compound, space group, theory, remark, magnetic moment [μB per formula unit]
LaHo3N4, Pm-3m, HSE06+D3(BJ), another spin order may be lower, 12.0